Simulation summary

CdZnBe2S4 (Pc)
functional: r2SCAN+rVV10
net moment per formula unit: 0.00 μB

Cs2MgH4 (I4/mmm)
functional: DFT-r2SCAN
net moment per formula unit: 0.00 μB